DFT results

compound & symmetry & case & theory & remark & result & lab value \\
\hline
InMoO4 & P21/c & (001) surface, ending in O over O and Mo & r²SCAN+U & - & perpendicular relaxation of the outermost oxygen atoms away from the slab's central plane 0.06 Å & - \\
LaPd4Cu & Cmmm & - & r2SCAN meta-GGA & - & avg. Bader vol. (La) 20.7 Å3; avg. Bader vol. (Pd) 18.2 Å3; avg. Bader vol. (Cu) 13.2 Å3 & - \\
CaPtSi & P2$_{1}$/c & - & r2SCAN meta-GGA & - & absorptive part of the interband relative permittivity at 3 eV 10; absorptive part of the interband relative permittivity at 5 eV 6.4 & - \\
Np$_{3}$O$_{8}$F$_{2}$ & P$\bar{1}$ & - & r²SCAN+rVV10 & - & NN Np–O separation 1.76 Å; NN Np–F separation 2.25 Å & - \\
AuCu$_{3}$Hg$_{4}$ & P4/mmm & lattice parameters set to AuCu$_{3}$Zn$_{4}$ values & SG4 & - & mean density of states in a window of roughly ±0.2 eV centred on E$_{F}$ 0.226 states/eV per atom & - \\
CsPuIrO$_{6}$ & C2/m & - & r²SCAN+U & - & EFG V$_{zz}$ (Cs) -0.39 ×10²¹ V/m²; unsigned quadrupole coupling constant (QCC) of Cs 0.032 MHz; highest zero-field quadrupole resonance frequency of the Cs nuclei 0.007 MHz & - \\
Ti$_{4}$MoPd & P4/mmm & - & r2SCAN meta-GGA & - & reflectivity (450 nm) 54 %; reflectivity (550 nm) 60 %; reflectivity (633 nm) 62 %; reflectivity (650 nm) 61 % & - \\
LuFeSi & Cmcm & - & r2SCAN meta-GGA & doubtful: it relaxed to a cell whose proportions differ from the given one's by over 8% & lowest zone-center optical phonon frequency (negative if imaginary) 102.1 cm-1 & - \\
LaYGa$_{2}$O$_{6}$ & C2/c & - & r2SCAN meta-GGA & - & mean atomic volume 13.0 Å3/atom & - \\
Ti$_{5}$Ta$_{5}$Si$_{6}$ & Amm2 & - & r2SCAN meta-GGA & - & 3d orbital population per Ti atom (occupied states) 3.0; centroid of the occupied Ti 3d PDOS (E$_{F}$ = 0) -1.85 eV; 5d orbital population per Ta atom (occupied states) 4.1; centroid of the occupied Ta 5d PDOS (E$_{F}$ = 0) -2.42 eV; 3p orbital population per Si atom (occupied states) 3.0; centroid of the occupied Si 3p PDOS (E$_{F}$ = 0) -3.54 eV & - \\
cubic perchlorate of potash & F$\bar{4}$3m & - & r2SCAN meta-GGA & - & computed band-gap energy 6.03 eV & KClO4 (Pnma): band gap = 6.0 eV (approximate value) \\
Zr$_{3}$SnN$_{2}$ & P6$_{3}$/mmc & - & r2SCAN meta-GGA & - & 4d orbital population per Zr atom (occupied states) 2.7; centroid of the occupied Zr 4d PDOS (E$_{F}$ = 0) -3.28 eV; 5s orbital population per Sn atom (occupied states) 1.4; centroid of the occupied Sn 5s PDOS (E$_{F}$ = 0) -7.94 eV; 5p orbital population per Sn atom (occupied states) 2.7; centroid of the occupied Sn 5p PDOS (E$_{F}$ = 0) -3.57 eV & - \\
ErZnAsO & P4/nmm & at 300 K & r2SCAN meta-GGA & - & lattice thermal conductivity κ$_{L}$ in the a direction 7.1 W/m-K; lattice thermal conductivity along the b axis 7.1 W/m-K; κ$_{L}$ along c 2.6 W/m-K & - \\
Ag2S & Cmcm & - & r2SCAN meta-GGA & - & B/G 3.77; longitudinal wave speed c$_{L}$ 2.66 km/s; transverse wave speed c$_{T}$ 1.18 km/s; average elastic wave velocity v$_{m}$ 1.33 km/s; Debye temperature 145 K; minimum phonon thermal conductivity 0.37 W/m-K & Ag2S (α, monoclinic, P21/c): Debye temperature = 70 K \\
AlBP$_{2}$ & R3m & under 2 GPa & r2SCAN meta-GGA & - & mean atomic volume 15.7 Å3/atom & - \\
Ba$_{3}$Bi$_{2}$Se$_{6}$ & C2/m & V$_{Bi}$, 4i, frac. coords. 0.37 0 0.45, growth conditions minimizing the defect's E$_{form}$ & r²SCAN+rVV10 with HSE06 band edges & further charges may be stable & defect formation energy E^f for a mid-gap Fermi level 1.60 eV & - \\
MgZn2O3 & Imm2 & at 300 K & r2SCAN meta-GGA & - & lattice thermal conductivity κ$_{L}$ in the a direction 40 W/m-K; lattice thermal conductivity along the b axis 29 W/m-K; κ$_{L}$ along c 32 W/m-K & - \\
Ti$_{2}$TaIr & Ama2 & - & r2SCAN meta-GGA & - & formation energy -0.60 eV per atom & - \\
BaPr$_{2}$In$_{2}$O$_{7}$ & P4$_{2}$/mnm & - & r2SCAN meta-GGA & - & formation energy -2.76 eV per atom & - \\
Mg$_{2}$SnSi$_{2}$O$_{8}$ & C2/m & - & evGW0@r²SCAN & - & computed smallest valence-to-conduction band gap at the same k-point 6.919 eV & - \\
EuNi9In2 & P4/mbm & - & r2SCAN meta-GGA & - & shear modulus μ 69.4 GPa; Young's modulus E 179 GPa; Poisson's ratio 0.29; calculated density 9.24 g cm⁻³; bulk modulus B 144 GPa; universal anisotropy index (5G_V/G$_{R}$ + K$_{V}$/K$_{R}$ − 6) 0.09 & - \\
Ag$_{5}$Ge & Cmmm & - & r2SCAN meta-GGA & - & (ρλ)_max (worst transport axis) 12.3 ×10⁻¹⁶ Ω m² & - \\
SrAgMnTe$_{3}$ & P2$_{1}$/m & - & r²SCAN+rVV10 & - & mean atomic volume 27.7 Å3/atom & - \\
tetragonal W$_{5}$Si$_{3}$ (110)/hexagonal TaSi$_{2}$ (10$\bar{1}$0) stack & - & - & r²SCAN+rVV10 & - & work of separation 3.83 J/m²; shortest interatomic distance across the interface 2.41 Å; work function difference (W$_{5}$Si$_{3}$ minus TaSi$_{2}$) 0.92 eV & - \\